compound  symmetry  method  remark  result
iron gallium carbide Fe2GaC  #194  SevenNet-0 (machine-learned potential)  not the ground state  unit cell volume (Z = 2) 86.78 Å³
BiAl(BO3)2  #148  r²SCAN+rVV10  -  unit cell volume (hexagonal axes) 303.0 Å³; number of formula units Z 3; volume per atom 10.10 Å³
rubidium sodium gallium iodide Rb2NaGaI4  #10  PET-OMat-S (machine-learned potential)  -  unit cell volume 349.9 Å³; number of formula units Z 1
pyrite-type magnesium ditelluride  -  r²SCAN  -  unit cell volume (12 atoms) 355.6 Å³
MgGa2SiO6  #87  MS-PBEl  -  unit cell volume (Z = 2) 196.2 Å³; volume per atom 9.808 Å³
barium bismuth indium sulfide Ba2BiInS5  #36  HSEsol  -  unit cell volume 956.9 Å³; number of atoms in the cell 36
ordered In1.5Ga0.5ScP3  #21  MS0  -  unit cell volume (24 atoms) 607.2 Å³
intermetallic Fe4CoNi  #10  SevenNet-l3i5 (machine-learned potential)  -  unit cell volume (6 atoms) 69.48 Å³
InSeF  P63mc  LDA  -  unit cell volume (Z = 2) 108.6 Å³
intermetallic PtAg  #227  HSE06  -  unit cell volume (Z = 16) 512.5 Å³
intermetallic Ni2CuGa3  #164  HSE06  -  unit cell volume 74.53 Å³; number of formula units Z 1; volume per atom 12.42 Å³
intermetallic Cs4PdSn4  #137  PBE  -  unit cell volume (18 atoms) 815.2 Å³
niobium ruthenium nitride Nb2RuN  #187  PBEsol  -  unit cell volume 52.98 Å³; number of atoms in the cell 4
HfGeTi2O8  #25  rVV10  -  unit cell volume (Z = 1) 136.7 Å³
Co2NiGa3  P4/mmm  PBEsol  -  unit cell volume 70.53 Å³; number of atoms in the cell 6
BaSr2O3  Immm  PBEsol  -  unit cell volume 217.1 Å³; number of atoms in the cell 12
ScPS  #129  r²SCAN  -  unit cell volume (Z = 2) 99.90 Å³
Y3SnSe2  Immm  r²SCAN+rVV10  -  unit cell volume (Z = 2) 310.6 Å³
Na6MgAl4CrO12  #7  r²SCAN+U  -  unit cell volume 608.6 Å³; number of formula units Z 2; volume per atom 12.68 Å³
tin lead selenide SnPb5Se6  #162  HISS  -  unit cell volume (Z = 1) 349.7 Å³
AgBI4  #23  r²SCAN+rVV10  -  unit cell volume 424.6 Å³; number of formula units Z 2
intermetallic Mg8Ni  #139  r²SCAN  -  unit cell volume 363.8 Å³; number of atoms in the cell 18
C3Si2  #160  PET-OMAD-S (machine-learned potential)  -  unit cell volume (hexagonal axes, Z = 6) 290.0 Å³; volume per atom 9.667 Å³
Cd4Te3Se  P-43m  optB88-vdW  -  unit cell volume 278.7 Å³; number of formula units Z 1